We ran GGA-PBEsol on In3GaP3Sb in Pm and found that its unit-cell volume is 209.2 Å³ and its number of formula units Z is 1. We ran GGA-PBEsol on Cr3CuZn4 in Im-3m and found that its cell volume V is 209.2 Å³ and its number of formula units Z is 2.